{"formula": "Mg4Ir", "sg": "I4/m", "xc": "r²SCAN", "interband imaginary permittivity ε″ at 3 eV": 17, "interband imaginary permittivity ε″ at 5 eV": 4.9}
{"formula": "orthorhombic Ba2Ge3", "sg": "Cmcm", "xc": "r²SCAN", "interband imaginary permittivity ε″ at 0.5 eV": 30, "interband imaginary permittivity ε″ at 0.75 eV": 31, "interband imaginary permittivity ε″ at 1 eV": 24, "interband imaginary permittivity ε″ at 1.25 eV": 16, "interband imaginary permittivity ε″ at 1.5 eV": 10, "interband imaginary permittivity ε″ at 2 eV": 10}
{"formula": "cubic La2CdIn", "sg": "Fm-3m", "xc": "r²SCAN", "interband imaginary permittivity ε″ at 0.5 eV": 37, "interband imaginary permittivity ε″ at 0.75 eV": 49, "interband imaginary permittivity ε″ at 1 eV": 38, "interband imaginary permittivity ε″ at 1.25 eV": 30, "interband imaginary permittivity ε″ at 1.5 eV": 27, "interband imaginary permittivity ε″ at 2 eV": 21}
{"formula": "Hf2CS MAX phase", "xc": "r²SCAN", "interband imaginary permittivity ε″ at 3 eV": 8.8, "interband imaginary permittivity ε″ at 5 eV": 6.8}
{"formula": "orthorhombic Lu6Ni2Sn", "sg": "Immm", "xc": "r²SCAN", "interband imaginary permittivity ε″ at 0.5 eV": 79, "interband imaginary permittivity ε″ at 0.75 eV": 50, "interband imaginary permittivity ε″ at 1 eV": 40, "interband imaginary permittivity ε″ at 1.25 eV": 28, "interband imaginary permittivity ε″ at 1.5 eV": 24, "interband imaginary permittivity ε″ at 2 eV": 19}
{"formula": "tetragonal ScRh4B4", "sg": "P42/nmc", "xc": "r²SCAN", "interband imaginary permittivity ε″ at 0.5 eV": 46, "interband imaginary permittivity ε″ at 0.75 eV": 40, "interband imaginary permittivity ε″ at 1 eV": 25, "interband imaginary permittivity ε″ at 1.25 eV": 29, "interband imaginary permittivity ε″ at 1.5 eV": 26, "interband imaginary permittivity ε″ at 2 eV": 20}
{"formula": "tetragonal ScRhSn4", "sg": "I4/mcm", "xc": "r²SCAN", "interband imaginary permittivity ε″ at 0.5 eV": 92, "interband imaginary permittivity ε″ at 0.75 eV": 70, "interband imaginary permittivity ε″ at 1 eV": 38, "interband imaginary permittivity ε″ at 1.25 eV": 27, "interband imaginary permittivity ε″ at 1.5 eV": 21, "interband imaginary permittivity ε″ at 2 eV": 24}
{"formula": "monoclinic ZrNbNi", "sg": "P21/m", "xc": "r²SCAN", "interband imaginary permittivity ε″ at 3 eV": 17, "interband imaginary permittivity ε″ at 5 eV": 11}
{"formula": "orthorhombic Sc7Au2Te2", "sg": "Imm2", "xc": "r²SCAN", "interband imaginary permittivity ε″ at 0.5 eV": 37, "interband imaginary permittivity ε″ at 0.75 eV": 29, "interband imaginary permittivity ε″ at 1 eV": 25, "interband imaginary permittivity ε″ at 1.25 eV": 20, "interband imaginary permittivity ε″ at 1.5 eV": 19, "interband imaginary permittivity ε″ at 2 eV": 13}
{"formula": "cubic NbMnRuSi", "sg": "F-43m", "xc": "r²SCAN", "interband imaginary permittivity ε″ at 3 eV": 27, "interband imaginary permittivity ε″ at 5 eV": 17}
{"formula": "Ba2Ir3AuSn4", "sg": "P-4m2", "xc": "r²SCAN", "interband imaginary permittivity ε″ at 0.5 eV": 72, "interband imaginary permittivity ε″ at 0.75 eV": 53, "interband imaginary permittivity ε″ at 1 eV": 33, "interband imaginary permittivity ε″ at 1.25 eV": 23, "interband imaginary permittivity ε″ at 1.5 eV": 19, "interband imaginary permittivity ε″ at 2 eV": 14}
{"formula": "orthorhombic YPtSn4", "sg": "Cmcm", "xc": "r²SCAN", "interband imaginary permittivity ε″ at 0.5 eV": 68, "interband imaginary permittivity ε″ at 0.75 eV": 45, "interband imaginary permittivity ε″ at 1 eV": 38, "interband imaginary permittivity ε″ at 1.25 eV": 34, "interband imaginary permittivity ε″ at 1.5 eV": 34, "interband imaginary permittivity ε″ at 2 eV": 28}
{"formula": "orthorhombic PdPt5Sb2", "sg": "Pbam", "xc": "r²SCAN", "interband imaginary permittivity ε″ at 3 eV": 17, "interband imaginary permittivity ε″ at 5 eV": 9.2}
{"formula": "tetragonal Rh2AuSn2", "sg": "P4/mbm", "xc": "r²SCAN", "interband imaginary permittivity ε″ at 0.5 eV": 27, "interband imaginary permittivity ε″ at 0.75 eV": 34, "interband imaginary permittivity ε″ at 1 eV": 18, "interband imaginary permittivity ε″ at 1.25 eV": 14, "interband imaginary permittivity ε″ at 1.5 eV": 15, "interband imaginary permittivity ε″ at 2 eV": 16}
{"formula": "Cu5Au2Ga2", "sg": "P-1", "xc": "r²SCAN", "interband imaginary permittivity ε″ at 3 eV": 10, "interband imaginary permittivity ε″ at 5 eV": 5.7}
{"formula": "tetragonal MnGaGe", "sg": "P4/nmm", "xc": "r²SCAN", "interband imaginary permittivity ε″ at 0.5 eV": 41, "interband imaginary permittivity ε″ at 0.75 eV": 27, "interband imaginary permittivity ε″ at 1 eV": 21, "interband imaginary permittivity ε″ at 1.25 eV": 28, "interband imaginary permittivity ε″ at 1.5 eV": 34, "interband imaginary permittivity ε″ at 2 eV": 19}
{"formula": "hexagonal ThMgHg", "sg": "P-62m", "xc": "r²SCAN", "interband imaginary permittivity ε″ at 3 eV": 9.0, "interband imaginary permittivity ε″ at 5 eV": 5.8}
{"formula": "orthorhombic Sc2AuSi", "sg": "Amm2", "xc": "r²SCAN", "interband imaginary permittivity ε″ at 3 eV": 10, "interband imaginary permittivity ε″ at 5 eV": 8.4}
{"formula": "monoclinic Pd4Zn3In2", "sg": "C2/m", "xc": "r²SCAN", "interband imaginary permittivity ε″ at 0.5 eV": 41, "interband imaginary permittivity ε″ at 0.75 eV": 25, "interband imaginary permittivity ε″ at 1 eV": 19, "interband imaginary permittivity ε″ at 1.25 eV": 15, "interband imaginary permittivity ε″ at 1.5 eV": 13, "interband imaginary permittivity ε″ at 2 eV": 7.8}
{"formula": "orthorhombic Ca6Zn5Ga", "sg": "Cmmm", "xc": "r²SCAN", "interband imaginary permittivity ε″ at 3 eV": 5.8, "interband imaginary permittivity ε″ at 5 eV": 4.9}
{"formula": "tetragonal LaFeGeN", "sg": "P4/nmm", "xc": "r²SCAN", "interband imaginary permittivity ε″ at 0.5 eV": 13, "interband imaginary permittivity ε″ at 0.75 eV": 9.1, "interband imaginary permittivity ε″ at 1 eV": 7.6, "interband imaginary permittivity ε″ at 1.25 eV": 7.5, "interband imaginary permittivity ε″ at 1.5 eV": 7.9, "interband imaginary permittivity ε″ at 2 eV": 11}
{"formula": "orthorhombic NiZn2Al", "sg": "Pmmn", "xc": "r²SCAN", "interband imaginary permittivity ε″ at 0.5 eV": 52, "interband imaginary permittivity ε″ at 0.75 eV": 18, "interband imaginary permittivity ε″ at 1 eV": 11, "interband imaginary permittivity ε″ at 1.25 eV": 16, "interband imaginary permittivity ε″ at 1.5 eV": 12, "interband imaginary permittivity ε″ at 2 eV": 25}
{"formula": "Ca2Ni2Zn15", "sg": "R-3m", "xc": "r²SCAN", "interband imaginary permittivity ε″ at 3 eV": 11, "interband imaginary permittivity ε″ at 5 eV": 5.5}
{"formula": "cubic KIrCl6", "sg": "F-43m", "xc": "r²SCAN+rVV10", "interband imaginary permittivity ε″ at 0.5 eV": 0.51, "interband imaginary permittivity ε″ at 0.75 eV": 1.4, "interband imaginary permittivity ε″ at 1 eV": 3.0, "interband imaginary permittivity ε″ at 1.25 eV": 4.6, "interband imaginary permittivity ε″ at 1.5 eV": 2.3, "interband imaginary permittivity ε″ at 2 eV": 0.74}